| crystal | symmetry | case | method | compression modulus [GPa] | measured |
|---|---|---|---|---|---|
| cubic aluminium antimonide | - | +1.5% biaxial strain parallel to (001) | DFT (PBEsol) | 50 | unstrained AlSb (F-43m): bulk modulus = 59.3 GPa (single crystal, 300 K) |
| Sc2CoBe2 | Immm, No. 71 | - | r2SCAN meta-GGA | 101 | - |